Mg4RhNi [P4/mmm] by r²SCAN => unit cell volume (6 atoms) 100.2 Å³, volume per atom 16.71 Å³
Bi$_{2}$Sb$_{2}$Se$_{3}$TeS$_{2}$ [Cm] by PBE+D3(BJ) => unit cell volume 547.3 Å³, number of formula units Z 2, volume per atom 27.36 Å³
SrAgAs [Immm] by PET-MAD-S 1.6 (machine-learned potential) => unit cell volume (Z = 4) 303.7 Å³
AgZnInTe$_{3}$ [P1] by PET-OMAD-S (machine-learned potential) => unit cell volume 188.3 Å³, number of formula units Z 1